Simulation summary

[r²SCAN] orthorhombic hafnium molybdenum tungsten nitride (HfMoWN₃) (#44), pressure: 2.5 GPa: longest distance from N to its first shell of neighbours = 2.126 Å, change in volume = -0.894 %